Computed values

## glassy Al$_{50}$N$_{50}$, interstitial C atom, site-averaged, E$_F$ at VBM, referenced to graphite
r²SCAN results
remark: the same calculation in HSE06 failed its lab check in oxides; a learned potential made the glass
defect formation energy (q = -3): 9.86 eV

## amorphous Na2Si2O5, Cr on Si's site, mean over sites, Fermi level at the valence band's top, against bcc Cr and Si
r²SCAN results
remark: the same calculation in HSE06 failed its lab check; a learned potential made the glass
defect formation energy (q = +2): 2.88 eV
defect formation energy (q = +1): 2.25 eV
defect formation energy (q = 0): 3.11 eV
defect formation energy (q = -1): 6.00 eV
defect formation energy (q = -2): 10.26 eV

## glassy Si$_{0.4286}$N$_{0.5714}$, interstitial Co atom, site-mean value, electron chemical potential at the VBM, atomic chemical potential from face-centered cubic Co
r²SCAN results
remark: the same calculation in HSE06 failed its lab check in oxides; a learned potential made the glass
defect formation energy (q = +3): 1.28 eV
defect formation energy (q = +2): 0.53 eV
defect formation energy (q = +1): 0.82 eV
defect formation energy (q = 0): 2.42 eV

## glassy O$_{60}$Sc$_{40}$, interstitial N atom, site-averaged, E$_F$ at the VBM, chemical potential referenced to molecular N$_2$
HSE06 results
remark: this method failed its lab check; a learned potential made the glass
defect formation energy (q = +1): 1.13 eV
defect formation energy (q = 0): 3.64 eV
defect formation energy (q = -1): 6.30 eV
defect formation energy (q = -2): 9.63 eV
defect formation energy (q = -3): 12.29 eV